[r2SCAN] orthorhombic Zr2HfSc3 (space group Pmmn, No. 59): elastic constant (C44) = 11.4 GPa, elastic constant (C55) = 51.3 GPa, elastic constant (C66) = 45.4 GPa
[r2SCAN+rVV10 with HSE06 band edges] orthorhombic CdMg2SeS2 (space group Cmc2_1, No. 36), vacant selenium site: zero phonon line (hole capture at charge +1) = 1.96 eV, relaxation energy (hole capture at charge +1) = 1.29 eV, mean phonon energy (hole capture at charge +1) = 18 meV, lower bound on the Huang Rhys factor (hole capture at charge +1) = 70.8, classical barrier to nonradiative capture (hole capture at charge +1) = 0.09 eV, emission peak if radiative (hole capture at charge +1) = 0.67 eV
[r2SCAN] trigonal Sn2SrGe2 (space group P-3m1, No. 164): states at the Fermi level = 0.22 per eV per atom
[r2SCAN with HSE06 band edges] monoclinic LuYO4 (space group Cm, No. 8), vacant lutetium site (remark: further charges may be stable): transition level above valence band (-2/-3) = 2.40 eV, transition level below conduction band (-2/-3) = 3.46 eV
[r2SCAN] monoclinic TiCe2Ca3P6 (space group C2/m, No. 12): energy above hull = 56 meV/atom, cohesive energy = 4.66 eV/atom, density = 3.83 g/cm³
[r2SCAN+rVV10] monoclinic MnAgSrTe3 (space group P2_1/m, No. 11): net magnetic moment = 0.7 μB per atom
[optPBE-vdW] tetragonal OsNaKO4 (space group I-4, No. 82): lowest optical phonon at the zone centre (negative if imaginary) = 105.2 cm⁻¹
[r2SCAN] hexagonal LaSF (space group P6_3/mmc, No. 194), at T = 600 K: lattice thermal conductivity = 2.1 W/(m K), isotopically pure lattice thermal conductivity = 2.1 W/(m K), lattice thermal conductivity in 100 nm grains = 1.8 W/(m K), lattice thermal diffusivity = 1.0 mm²/s, isochoric heat capacity = 2.06 MJ/(m³ K), heat capacity weighted anharmonic linewidth percent of frequency = 5.2